1. tetragonal CeIn2Bi (P4/mmm, #123): DFT (r2SCAN) unit cell volume (Z = 1) 111.3 Å³
2. orthorhombic LiGaZrSn2Ta2O13 (C2221, #20): hybrid DFT (HSE06) volume of the conventional unit cell (80 atoms) 913.6 Å³
3. orthorhombic Dy2Fe5B4 (Fmmm, #69): DFT (r2SCAN) volume of the conventional unit cell 519.6 Å³, number of formula units Z 4, volume per atom 11.81 Å³
4. InScPI (P4mm): rev-vdW-DF2 unit cell volume 119.9 Å³, number of atoms in the cell 4
5. hexagonal MnGa2Sn6 (P-62m, #189): HSE12 (remark: not the ground state) volume of the conventional unit cell 217.7 Å³, number of atoms in the cell 9
6. MgNi6Sb (Fm-3m): DFT (r2SCAN) conventional cell volume 387.2 Å³, number of atoms in the cell 32
7. orthorhombic NbRuAl (Amm2, #38): PET-MAD-S 1.6 (machine-learned potential) unit cell volume 370.9 Å³, number of formula units Z 8
8. monoclinic MgLi2SiSTe3 (Cm, #8): DFT (LDA) volume of the unit cell 415.3 Å³, number of formula units Z 2
9. NbNiSi2 (P4/nmm): hybrid DFT (HSE06) unit cell volume 108.9 Å³, number of atoms in the cell 8
10. tetragonal CdSnO2 (P4mm, #99): PBE+D3(BJ) cell volume V 68.12 Å³, number of formula units Z 1, volume per atom 17.03 Å³
11. cubic SnPb (Fm-3m, #225): r²SCAN+rVV10 volume of the unit cell (8 atoms) 243.6 Å³
12. tetragonal BaSrCa2Se8 (P422, #89): hybrid DFT (HSE06) volume of the unit cell 324.4 Å³, number of formula units Z 1
13. tetragonal WSi2: optB88-vdW volume of the unit cell 82.74 Å³, number of atoms in the cell 6
14. tetragonal BaSr3Sb2O (I4mm, #107): DFT-PBEsol volume of the unit cell 433.3 Å³, number of formula units Z 2, volume per atom 30.95 Å³
15. hexagonal LaScO3 (P-6m2, #187): DFT-PBEsol unit cell volume (5 atoms) 91.45 Å³
16. TiGeO4 (I-4m2): MS-PBEl unit-cell volume (Z = 2) 135.0 Å³, volume per atom 11.25 Å³
17. trigonal BaPtTeO6 (P312, #149): DFT-PBEsol unit cell volume 138.0 Å³, number of atoms in the cell 9
18. tetragonal Hf2NbTiO8 (I-42m, #121): WC unit cell volume (Z = 2) 254.8 Å³
19. zinc-blende InSb: PET-OMAD-S (machine-learned potential) unit cell volume (8 atoms) 276.8 Å³, volume per atom 34.60 Å³
20. orthorhombic Cs2MgCdSbAs (I212121, #24): DFT (r2SCAN) volume of the conventional unit cell 824.0 Å³, number of atoms in the cell 24, volume per atom 34.34 Å³
21. monoclinic NaSrCuC4 (Cm, #8): DFT (r2SCAN) volume of the unit cell (14 atoms) 236.9 Å³
22. TaSbO4 (Pna21): hybrid DFT (HSE06) conventional cell volume 327.8 Å³, number of atoms in the cell 24, volume per atom 13.66 Å³
23. CuNiO2 (C2/m): DFT (r2SCAN) unit cell volume (8 atoms) 76.24 Å³
24. tetragonal CaY5Cu2Zn2 (P4/mmm, #123): DFT (r2SCAN) unit cell volume 247.4 Å³, number of atoms in the cell 10, volume per atom 24.74 Å³
25. tetragonal Pt2Ni2CuRu3 (I4mm, #107): DFT-PBEsol unit cell volume (Z = 2) 205.8 Å³, volume per atom 12.87 Å³
26. monoclinic KIn2Sb2 (C2/m, #12): r²SCAN+rVV10 unit cell volume (Z = 2) 337.4 Å³
27. rhombohedral V2Hf2C3 (R3m, #160): SG4 cell volume (hexagonal axes) 245.3 Å³, number of atoms in the cell 21
28. trigonal HgInSbTe (P3m1, #156): DFT (r2SCAN) cell volume V 141.8 Å³, number of atoms in the cell 4
29. Cs2YTa2O8 (P4/mmm): SevenNet-0 (machine-learned potential) conventional cell volume (13 atoms) 232.5 Å³
30. orthorhombic HfSnO4 (P21212, #18): DFT (r2SCAN) unit cell volume 144.6 Å³, number of formula units Z 2
31. L21 Co2FeGa: vdW-DF-cx volume of the unit cell (Z = 4) 180.5 Å³
32. hexagonal diamond Si (P63/mmc, #194): DFT-PBEsol cell volume V 80.07 Å³, number of atoms in the cell 4